1. LiCo₂GaO₄ (No. 121): HISS (remark: not the ground state) unit cell volume 181.5 Å³, number of atoms in the cell 16, volume per atom 11.35 Å³
2. Cs2SnCl4I2 (I4/mmm): PBEsol unit cell volume (Z = 2) 628.5 Å³, volume per atom 34.92 Å³
3. Be4SeTe3 (P-4m2): LDA unit cell volume (8 atoms) 161.1 Å³
4. SrAg2GeS4 (I222): HSE06 unit cell volume (Z = 2) 364.9 Å³, volume per atom 22.81 Å³
5. Ga₂Se₂Te (No. 109): PBEsol unit cell volume 564.2 Å³, number of formula units Z 4, volume per atom 28.21 Å³
6. InAlSe₂ (No. 160): PBEsol unit cell volume (hexagonal axes) 270.8 Å³, number of formula units Z 3, volume per atom 22.57 Å³
7. Cs2BaNpO5 (Immm): r2SCAN+U unit cell volume 373.5 Å³, number of formula units Z 2
8. NbTaW4CN5 (Pm): MACE-MPA-0 (machine-learned potential) unit cell volume 123.4 Å³, number of atoms in the cell 12